Q: What does MACE-MPA-0 (machine-learned potential) give for the titanium selenide Ti2Se3 (#167)?
A: The volume of the conventional unit cell (hexagonal axes, 30 atoms) is 628.2 Å³ and the volume per atom is 20.94 Å³.

Q: What does DFT (PBEsol) give for LaAgZn2Al intermetallic (#44)?
A: The unit-cell volume (Z = 2) is 199.4 Å³.

Task: estimate the PBEsol+D3(BJ) result for Cu2SbPS8 (#5).
Answer: conventional cell volume 512.8 Å³ and number of atoms in the cell 24

Q: What does DFT (PBEsol) give for AgNi5 (Pmmm)?
A: The cell volume V (6 atoms) is 68.85 Å³.

Task: estimate the DFT (r2SCAN) result for IrBi2 (P21/c).
Answer: volume of the unit cell (Z = 4) 300.6 Å³

Q: What does DFT (r2SCAN) give for the hafnium indium nitride Hf8In4N5 (#166)?
A: The unit cell volume (hexagonal axes) is 817.0 Å³ and the number of formula units Z is 3.

Q: What does hybrid DFT (HSE06) give for Ti4Fe intermetallic (#87)?
A: The volume of the conventional unit cell (Z = 2) is 152.9 Å³.

Task: estimate the r2SCANh result for Cd4Zn2S3Te3 (P3m1).
Answer: volume of the conventional unit cell (12 atoms) 333.8 Å³

Q: What does MACE-MPA-0 (a learned potential that was trained on PBE), at its own relaxed structure and not DFT's give for LuNi (Pnma)?
A: The volume of the conventional unit cell (8 atoms) is 150.4 Å³.

Q: What does PET-OMAD-S+D3(BJ) (machine-learned potential) give for Rb2TeS2 (Cmc21)?
A: The unit cell volume is 566.0 Å³ and the number of formula units Z is 4.

Task: estimate the DFT (PBEsol) result for TaNb5Co4Ni2 intermetallic (#44).
Answer: unit cell volume 331.5 Å³ and number of formula units Z 2

Task: estimate the DFT (r2SCAN) result for MgPd3 (P63/mmc).
Answer: volume of the unit cell 122.1 Å³ and number of atoms in the cell 8

Task: estimate the r2SCAN+rVV10 result for La2TiAu4O2 (P21/m).
Answer: volume of the conventional unit cell 338.2 Å³, number of formula units Z 2 and volume per atom 18.79 Å³

Q: What does DFT (PBEsol) give for TaWMo intermetallic (#42)?
A: The volume of the unit cell is 193.3 Å³ and the number of formula units Z is 4.

Q: What does hybrid DFT (HSE06) give for the molybdenum arsenide MoAs2 (#194)?
A: The cell volume V (Z = 2) is 111.7 Å³.

Q: What does DFT (PBEsol) give for the yttrium cobalt germanide YCoGe2 (#63)?
A: The cell volume V (Z = 4) is 274.6 Å³ and the volume per atom is 17.16 Å³.